DFT results

Formula & Symmetry & System & Functional & (S²σ/τ)_max at T = 300 K [×10¹⁰ W/(m K² s)] & (S²σ/τ)_max at T = 600 K [×10¹⁰ W/(m K² s)] & (S²σ/τ)_max at T = 900 K [×10¹⁰ W/(m K² s)] \\
\hline
Ag2 S2 Se1 Sn1 & Cmc2$_1$, orthorhombic & hole-type charge carriers & HSE06 + spin-orbit coupling & 13 & 32 & 47 \\